Simulation summary

Q: What does r²SCAN give for Rb3VSe4 (I-43m)?
A: The unit cell volume is 561.1 Å³ and the number of formula units Z is 2.

Q: What does r2SCAN+rVV10 give for AgCuAl2S4 (I-4)?
A: The volume of the unit cell (Z = 2) is 312.5 Å³.

Task: estimate the r²SCAN result for orthorhombic Ba2Se3 (Cmc21).
Answer: cell volume V 669.4 Å³, number of atoms in the cell 20 and volume per atom 33.47 Å³

Task: estimate the revPBE0 result for Ba2SrV2O8 (R-3m).
Answer: volume of the conventional unit cell (hexagonal axes) 616.3 Å³ and number of atoms in the cell 39